MgIn2ZnF6 [Fm-3m] was studied in vdW-DF2, where its unit cell volume equals 595.4 Å³, its number of atoms in the cell equals 40 and its volume per atom equals 14.88 Å³.
Within GFN1-xTB (tight binding), ZrMoS4 [P-6m2] (remark: doubtful: it relaxed to a cell whose proportions differ from the given one's by over 8%) is found to have a cell volume of 116.8 Å³ and a number of formula units Z of 1.